DFT results

When GdB2 (P6/mmm) is measured, the density is 7.96 g/cm³ (AlB2 type, calculated from lattice constants). DFT-r2SCAN gives GdB2 in P6/mmm an E_above_hull of 64 meV per atom, an atomization energy per atom of 5.99 eV atom⁻¹, an electronic density of states at the Fermi level N(EF) of 0.42 per eV per atom, an unrenormalized Sommerfeld coefficient γ0 of 2.97 mJ/(mol K²) and a volumetric mass density of 7.96 g/cc.
DFT-r2SCAN gives Sr₂Ir₄SnSb₃ in P4̄m2 an E_above_hull of 16 meV per atom, an atomization energy per atom of 4.88 eV atom⁻¹, an electronic density of states at the Fermi level N(EF) of 0.39 per eV per atom, an unrenormalized Sommerfeld coefficient γ0 of 9.1 mJ/(mol K²), a volumetric mass density of 10.81 g/cc and a formation energy with SOC of -0.558 eV atom⁻¹.
DFT-r2SCAN gives Lu₅In₃O in I4/mcm an E_above_hull of 0.0 meV per atom, an atomization energy per atom of 4.65 eV atom⁻¹, an electronic density of states at the Fermi level N(EF) of 0.24 per eV per atom, an unrenormalized Sommerfeld coefficient γ0 of 5.13 mJ/(mol K²) and a volumetric mass density of 9.48 g/cc.
DFT-r2SCAN gives Cs₄Cu₃F₁₀ in C2 a phonon contribution to the entropy (T = 50 K) of 90 J/(mol K), a phonon contribution to the entropy (T = 100 K) of 224 J/(mol K), a phonon contribution to the entropy (T = 200 K) of 434 J/(mol K), a phonon contribution to the entropy (T = 298 K) of 580 J/(mol K), a phonon contribution to the entropy (T = 600 K) of 860 J/(mol K) and a phonon contribution to the entropy (T = 1000 K) of 1074 J/(mol K).
DFT-r2SCAN gives Hf₃Ni₂RhAl₃ in P6̄2m an E_above_hull of 27 meV per atom, an atomization energy per atom of 5.68 eV atom⁻¹, an electronic density of states at the Fermi level N(EF) of 0.49 per eV per atom, an unrenormalized Sommerfeld coefficient γ0 of 10.26 mJ/(mol K²), a volumetric mass density of 9.66 g/cc and a formation energy with SOC of -0.730 eV atom⁻¹.
PBEsol+DMFT gives Ti₂RuCoSb₂ in R3m (fixed Ti₂FeCoSb₂ cell) a linear specific heat coefficient γ of 15.714 mJ/(mol K²).
PBEsol+DMFT gives TaCo₅Zn₄ in P4/mmm (fixed TaPd₅Zn₄ cell) a linear specific heat coefficient γ of 174.0 mJ/(mol K²).
DFT-r2SCAN gives FeGe3 in P-1 an E_above_hull of 277 meV per atom, an atomization energy per atom of 3.82 eV atom⁻¹, an electronic density of states at the Fermi level N(EF) of 0.24 per eV per atom, an unrenormalized Sommerfeld coefficient γ0 of 2.28 mJ/(mol K²) and a volumetric mass density of 7.17 g/cc.
DFT-r2SCAN gives CdSiN₂ in I4̄2d a phonon contribution to the entropy (T = 50 K) of 5.2 J/(mol K), a phonon contribution to the entropy (T = 100 K) of 17.6 J/(mol K), a phonon contribution to the entropy (T = 200 K) of 43.2 J/(mol K), a phonon contribution to the entropy (T = 298 K) of 66.0 J/(mol K), a phonon contribution to the entropy (T = 600 K) of 120.4 J/(mol K) and a phonon contribution to the entropy (T = 1000 K) of 167.6 J/(mol K).
PET-OMAD-S (machine-learned potential) predicts that WNi₂ in P6/mmm has a lowest optical-branch frequency at the BZ center (negative for an imaginary mode) of 114.7 cm-1, a mean coefficient of linear thermal expansion at T = 300 K of 6.270 ×10⁻⁶ K⁻¹, a linear thermal expansivity normal to the c-axis at 300 K of 5.986 ×10⁻⁶ K⁻¹, a linear thermal expansion coefficient parallel to the c axis at 300 K of 6.837 ×10⁻⁶ K⁻¹, a thermodynamic Grüneisen parameter γth at 300 K of 1.554 and a Cp at 300 K of 69.75 J/(mol K).
DFT-r2SCAN gives TiSiSe in P4/nmm an E_above_hull of 0.0 meV per atom, an atomization energy per atom of 4.90 eV atom⁻¹, an electronic density of states at the Fermi level N(EF) of 0.23 per eV per atom, an unrenormalized Sommerfeld coefficient γ0 of 1.59 mJ/(mol K²) and a volumetric mass density of 4.90 g/cc.
PBEsol+DMFT gives Ti₂TaMoCo₁₂ in Fmm2 (P = 2.5 GPa) a linear specific heat coefficient γ of 76.98 mJ/(mol K²).
PBEsol+DMFT predicts that the (001) surface plane of W₂Mo in I4/mmm (9.4-Å-thick slab) has a linear specific heat coefficient γ of 7.647 mJ/(mol K²).
r2SCAN+rVV10 gives chromium disulfide (CrS2) in P3̄m1 an E_above_hull of 120 meV per atom, an atomization energy per atom of 4.06 eV atom⁻¹, an electronic density of states at the Fermi level N(EF) of 0.52 per eV per atom, an unrenormalized Sommerfeld coefficient γ0 of 3.69 mJ/(mol K²) and a volumetric mass density of 3.73 g/cc.
DFT-r2SCAN gives Ba₂Sr₇ in P3̄1m an E_above_hull of 7 meV per atom, an atomization energy per atom of 1.85 eV atom⁻¹, an electronic density of states at the Fermi level N(EF) of 1.01 per eV per atom, an unrenormalized Sommerfeld coefficient γ0 of 21.42 mJ/(mol K²) and a volumetric mass density of 2.77 g/cc.
PBEsol+DMFT predicts that Y₂Co₂CIn₂ in C2/m (P = 10 GPa) has a linear specific heat coefficient γ of 11.984 mJ/(mol K²).
DFT-r2SCAN predicts that PtSe in P4₂/mmc has a phonon contribution to the entropy (T = 50 K) of 9.2 J/(mol K), a phonon contribution to the entropy (T = 100 K) of 25.0 J/(mol K), a phonon contribution to the entropy (T = 200 K) of 51.2 J/(mol K), a phonon contribution to the entropy (T = 298 K) of 69.2 J/(mol K), a phonon contribution to the entropy (T = 600 K) of 102.8 J/(mol K) and a phonon contribution to the entropy (T = 1000 K) of 128.0 J/(mol K).
PBEsol+DMFT gives Pd3TeSe5 in R3 a linear specific heat coefficient γ of 9.765 mJ/(mol K²).
DFT-r2SCAN predicts that vanadium(II) selenide (VSe) in P6₃/mmc has a constant-volume heat capacity (Cv, 50 K) of 11.0 J/(mol K), a constant-volume heat capacity (Cv, 100 K) of 29.8 J/(mol K), a constant-volume heat capacity (Cv, 200 K) of 43.2 J/(mol K), a constant-volume heat capacity (Cv, 298 K) of 46.8 J/(mol K), a constant-volume heat capacity (Cv, 600 K) of 49.0 J/(mol K) and a constant-volume heat capacity (Cv, 1000 K) of 49.6 J/(mol K).
PBEsol+DMFT gives HfV₃Bi₂ in Cmcm a linear specific heat coefficient γ of 38.538 mJ/(mol K²).
PBEsol+DMFT predicts that CoPt₅Cu₆ in P6̄2m has a linear specific heat coefficient γ of 45.23 mJ/(mol K²).
PBEsol+DMFT predicts that FePtGa₂ in P4/mmm has a linear specific heat coefficient γ of 12.172 mJ/(mol K²).
DFT-r2SCAN gives CaY2Co in P4/mmm an E_above_hull of 15 meV per atom, an atomization energy per atom of 3.81 eV atom⁻¹, an electronic density of states at the Fermi level N(EF) of 0.51 per eV per atom, an unrenormalized Sommerfeld coefficient γ0 of 4.76 mJ/(mol K²) and a volumetric mass density of 4.07 g/cc.
DFT-r2SCAN predicts that Mg₄Pt₂Au in R3̄m has an E_above_hull of 29 meV per atom, an atomization energy per atom of 3.82 eV atom⁻¹, an electronic density of states at the Fermi level N(EF) of 0.36 per eV per atom, an unrenormalized Sommerfeld coefficient γ0 of 5.88 mJ/(mol K²), a volumetric mass density of 9.08 g/cc and a formation energy with SOC of -0.708 eV atom⁻¹.
PBEsol+DMFT predicts that Ti₂TaRh in P4/mmm has a linear specific heat coefficient γ of 11.124 mJ/(mol K²).
DFT-r2SCAN predicts that Sc₃Cu₂Ag₃ in P6̄2m has an E_above_hull of 48 meV per atom, an atomization energy per atom of 3.79 eV atom⁻¹, an electronic density of states at the Fermi level N(EF) of 0.54 per eV per atom, an unrenormalized Sommerfeld coefficient γ0 of 10.16 mJ/(mol K²) and a volumetric mass density of 6.76 g/cc.
DFT-r2SCAN gives Ta₄Ga₂C in Pbam an E_above_hull of 120 meV per atom, an atomization energy per atom of 6.83 eV atom⁻¹, an electronic density of states at the Fermi level N(EF) of 0.37 per eV per atom, an unrenormalized Sommerfeld coefficient γ0 of 6.16 mJ/(mol K²), a volumetric mass density of 13.21 g/cc and a formation energy with SOC of -0.392 eV atom⁻¹.
DFT-r2SCAN gives TiVC₂ in P6₃/mmc an E_above_hull of 85 meV per atom, an atomization energy per atom of 6.85 eV atom⁻¹, an electronic density of states at the Fermi level N(EF) of 0.48 per eV per atom, an unrenormalized Sommerfeld coefficient γ0 of 4.56 mJ/(mol K²) and a volumetric mass density of 5.37 g/cc.
DFT-r2SCAN gives Cu2HfGa in Fm-3m an E_above_hull of 72 meV per atom, an atomization energy per atom of 4.53 eV atom⁻¹, an electronic density of states at the Fermi level N(EF) of 0.27 per eV per atom, an unrenormalized Sommerfeld coefficient γ0 of 2.52 mJ/(mol K²), a volumetric mass density of 10.77 g/cc and a formation energy with SOC of -0.276 eV atom⁻¹.
r2SCAN+rVV10 predicts that a-C0.62H0.21Si0.17 (density 2.788 g/cm³) (remark: a learned potential made the glass; the glass is under strong stress) has a S_vib at T = 300 K of 0.747 k_B per atom and a zero-point energy of 177 meV per atom.
DFT-r2SCAN predicts that Ag₂AuAl in P4/nmm has an E_above_hull of 44 meV per atom, an atomization energy per atom of 3.36 eV atom⁻¹, an electronic density of states at the Fermi level N(EF) of 0.25 per eV per atom, an unrenormalized Sommerfeld coefficient γ0 of 2.40 mJ/(mol K²), a volumetric mass density of 10.93 g/cc and a formation energy with SOC of -0.178 eV atom⁻¹.
DFT-r2SCAN gives YNi3Ga2 in P6/mmm a phonon contribution to the entropy (T = 50 K) of 16.8 J/(mol K), a phonon contribution to the entropy (T = 100 K) of 63.0 J/(mol K), a phonon contribution to the entropy (T = 200 K) of 142.2 J/(mol K), a phonon contribution to the entropy (T = 298 K) of 196.8 J/(mol K), a phonon contribution to the entropy (T = 600 K) of 298.2 J/(mol K) and a phonon contribution to the entropy (T = 1000 K) of 373.8 J/(mol K).